* NaH2N (Pmmn): r²SCAN+D4 min. optical phonon freq. at Γ (imag. as negative) -64.46 cm⁻¹, one-third of the trace of the high-frequency dielectric tensor 2.708, isotropically averaged refractive index n(λ → ∞) 1.646
* Sc4NiPt3 (Pmmm): r²SCAN Sc-3d N(E_F) per eV per Sc atom 0.51, Ni-3d N(E_F) per eV per Ni atom 0.64, Pt-5d N(E_F) per eV per Pt atom 0.24
* CuFeV₂O₇ (C2): r²SCAN+U 46 component of the elastic stiffness tensor in Voigt notation 5.4 GPa
* Y₂Cu₄Zn₃Al (P4̄m2): r²SCAN (remark: metallic, and in good metals electrons carry most of the heat) K/μ 4.29, longitudinal sound velocity 4.45 km s⁻¹, transverse sound velocity 1.88 km s⁻¹, mean sound velocity v_m 2.12 km s⁻¹, Debye temperature θ_D 247 K, minimum lattice contribution to the thermal conductivity 0.70 W/m·K
* YPt4Ga (Cmcm): r²SCAN N(E_F) 0.39 per eV per atom
* Co₂InSnO₆ (R3), temp. 300 K: r²SCAN+U median free path of the heat carriers 100 nm, median speed of heat-carrying phonons 3.3 km s⁻¹, τ_median of heat-conducting phonons 24 ps
* CaAl2GeO6 (P21/c): r²SCAN bulk modulus K 142 GPa
* Mg₂Ga₂Al₃ (C2/m): r²SCAN N(E_F) 0.26 per eV per atom
* DyZn₂ (Imma): r²SCAN rms atomic displacement of dysprosium per Cartesian direction at 0 K 0.036 angstrom, rms atomic displacement of zinc per Cartesian direction at 0 K 0.046 angstrom
* Sc4V4SnGe3 (Amm2): r²SCAN (remark: the magnetic order is undecided) net spin moment 0.0 Bohr magnetons per atom
* Al4NSb3 (I-42m), +3% uniaxial strain along [110]: r²SCAN-L volume per atom 23 Å^3/atom
* In₂Se₃ (Imm2), electrons as charge carriers: HSE06 with spin–orbit coupling thermopower at 900 K for a doping level of 1e+18 cm⁻³ -396 uV/K, thermopower at 900 K for a doping level of 1e+19 cm⁻³ -208 uV/K, thermopower at 900 K for a doping level of 1e+20 cm⁻³ -75 uV/K
* Al₂Pt (I4/mcm), with the lattice vectors of Al₂Cu: r²SCAN mean nearest-neighbour (NN) spacing 2.513 angstrom, average distance from the Pt site to its 10 nearest neighbors 2.534 angstrom
* KYSSe (R3m): HISS bulk modulus K 44 GPa
* Al₃PAsSb (C222₁), at 1.5 GPa: PBEsol min. optical phonon freq. at Γ (imag. as negative) 68.44 cm⁻¹, isotropic average of the lattice thermal conductivity tensor at 300 K 24.43 W/m·K, mean phonon thermal conductivity κ_ph at 300 K, excluding phonon-isotope scattering 24.71 W/m·K
* Tl₂B₁₂H₁₂ (Fm3̄): GW (G0W0@r²SCAN) computed minimum vertical gap between the valence and conduction bands 6.98 eV, Z_VBM 0.81, quasiparticle renormalization factor Z at the CBM 0.84, computed electronic band gap E_g with SOC included 5.83 eV, computed smallest direct gap including spin–orbit coupling (SOC) 6.21 eV
* CuZn₂InSe₄ (I4̄2m), electrons as charge carriers: r²SCAN with spin–orbit coupling (remark: The undoped crystal's own electrons and holes change the coefficient by 10 μV/K or more up to 10¹⁸ per cm³ at 900 K, and the second set's often at heavier doping and lower temperature too. Those values hang on the gap, and on giving electrons and holes the same relaxation time. r2SCAN usually makes a gap too narrow. HSE06 gives these bands a gap of 1.37 eV) max. power factor/τ (T = 300 K) 1.1 ×10¹⁰ W/(m K² s), max. power factor/τ (T = 600 K) 3.1 ×10¹⁰ W/(m K² s), max. power factor/τ (T = 900 K) 5.7 ×10¹⁰ W/(m K² s)
* YSc₆InN₈ (C2/m), +2% (001) biaxial strain: SevenNet-0 (machine-learned potential) strain energy per atom 10.33 meV/atom, mean biaxial stress (tension positive) 6.693 GPa
* MgGeP₂(001) on orthorhombic perovskite BaTiO₃(100): r²SCAN+rVV10 shortest interfacial contact distance 1.69 angstrom
* Ti₄IrGa (C2/m): r²SCAN avg. Im ε_inter for λ from 800 to 2500 nm 38
* Sr3BiS4 (I4/mmm): HSE06 (remark: doubtful: it includes the strain energy of another functional's geometry) heat of formation -1.7 eV/atom
* MgHfIr₂ (Fm3̄m): PBEsol min. optical phonon freq. at Γ (imag. as negative) 155.4 cm⁻¹
* RbCdPuSe₃ (Cmcm): r²SCAN+rVV10 largest sphere-integrated spin magnetisation 4.86 μB
* VW₂Cr (Fm3̄m): r²SCAN volume per atom 14 Å^3/atom